DFT results

LaFeSn (P4/nmm) / DFT (r2SCAN) (remark: metallic, and in good metals electrons carry most of the heat) / Pugh's ductility index (B/G): 2.00 / longitudinal sound velocity: 3.86 km s⁻¹ / transverse sound velocity: 2.12 km s⁻¹ / average sound velocity: 2.36 km s⁻¹ / Debye temperature TD: 239 K / minimum lattice thermal conductivity: 0.52 W/m-K
stannite Cu2ZnGeSe4 (I-42m) / DFT (r2SCAN) (remark: without scattering by electrons) / r2SCAN phonon thermal conductivity in the a direction at 300 K from Boltzmann transport theory: 7.23 W/m-K / b-axis κl at T = 300 K obtained by solving the BTE with the r²SCAN functional: 7.23 W/m-K / c-axis lattice thermal conductivity at 300 K from the Boltzmann transport equation with r2SCAN: 6.29 W/m-K / isotope-pure κph at T = 300 K, averaged over directions (BTE, r2SCAN): 7.00 W/m-K / highest principal lattice thermal conductivity (LTC) at 300 K from an r2SCAN phonon BTE calculation: 7.23 W/m-K [experiment: Cu2ZnGeSe4 (phase not stated): thermal conductivity 3.21 W/(m K) (300 K)]
AuPtBa₂ (R3m, no. 160) / SCAN+rVV10 / D(E) averaged from about 0.4 eV below to about 0.4 eV above EF: 0.659 states/eV per atom
SnPd₂Ti, slab model of the (110) surface, t ≈ 9 Å, outermost Pd atoms replaced with Fe / DFT-PBEsol (remark: doubtful) / D(E) averaged from about 0.2 eV below to about 0.2 eV above EF: 0.819 states/eV per atom / spin polarization ratio near the Fermi energy: -6.77 % / largest local spin magnetic moment μ_spin: 1.642 μB
SnAlAg₂ (P4/mmm, no. 123) / DFT (r2SCAN) / principal EFG component Vzz at the Sn site: 9.38 ×10²¹ V/m² / EFG asymmetry parameter η at the Sn site: 0.00
GaAg₂PdY₄ (R3̄m, no. 166), (0001) slab, terminated by a half layer of Ag over Y / DFT (r2SCAN) / γ_avg: 1.20 J m⁻² / mean surface stress (fxx + fyy)/2 (tension positive): 1.7 N/m
PdNiTi₂ (Pmm2, no. 25) / DFT (r2SCAN) / magnetization M: 0.00 μB/atom
ZrHfCa₂O₆ (P2₁/c, no. 14), temperature: 600 K / DFT (r2SCAN) / force from third-order IFCs as % of that from second-order IFCs at classical thermal displacements: 21 / percent of heat-carrying phonon scattering due to four-phonon processes: 18 / percent of lattice heat conduction due to interband phonon tunneling: 32
beta-K₂CO₃ (C2/c, no. 15), positive charge carriers (holes) / HSE06 + SOC (remark: The holes are so heavy that they may hop rather than move in bands, which the calculation assumes) / Seebeck coefficient at 900 K and a carrier concentration of 1e+18 cm⁻³: 835 μV K⁻¹ / Seebeck coefficient at 900 K and a carrier concentration of 1e+19 cm⁻³: 637 μV K⁻¹ / Seebeck coefficient at 900 K and a carrier concentration of 1e+20 cm⁻³: 438 μV K⁻¹ / Seebeck coefficient at 900 K and a carrier concentration of 1e+21 cm⁻³: 237 μV K⁻¹
Ni₂Ca₂Si (Fdd2, no. 43) / DFT (r2SCAN) / ωp: 2.20 eV / r.m.s. Fermi speed: 2.97 ×10⁵ m/s / ρ·λ: 33.4 ×10⁻¹⁶ Ω m² / lowest plasma frequency ωp: 1.40 eV / ωp,max: 2.89 eV / resistivity scaling figure of merit ρλ for the best axis: 21.4 ×10⁻¹⁶ Ω m²
MgFe2O4 (Fd-3m) / r2SCAN+U and HSE06 / highest LO frequency of the IR-active modes: 676 cm^-1
BeCd₆Te₇ (R3m, no. 160) / DFT-PBEsol / atomic volume: 32.6 Å³ per atom
VZrO₄ (I4₁/a, no. 88), (1 0 1) slab, terminated by ZrO over O, from the bulk band edges / hybrid DFT (HSE06) / surface ionization potential: 4.89 eV
Fe₁₀Si (C2/m, no. 12), (1 0 0) slab, 14.9 Å thin film / DFT (r2SCAN) / surface energy γ: 2.70 J m⁻²
Ga₄HgAs₄S (R3m, no. 160) / DFT (r2SCAN) / F_vib including zero-point energy at 50 K: 32 meV atom⁻¹ / F_vib including zero-point energy at 100 K: 27 meV atom⁻¹ / F_vib including zero-point energy at 298 K: -25 meV atom⁻¹ / F_vib including zero-point energy at 600 K: -162 meV atom⁻¹ / F_vib including zero-point energy at 1000 K: -404 meV atom⁻¹
ZrHfY (P3m1, no. 156) / DFT (r2SCAN) / D(E) averaged from about 0.2 eV below to about 0.2 eV above EF: 1.498 states/eV per atom / average Fermi velocity: 2.797 10⁵ m/s / Drude ħω_p (rms average over x, y and z): 3.960 eV / free-carrier plasma energy in the ab plane: 3.989 eV / c-axis unscreened plasma energy: 3.900 eV / ρ × λ (directional average): 10.80 10⁻¹⁶ Ω m²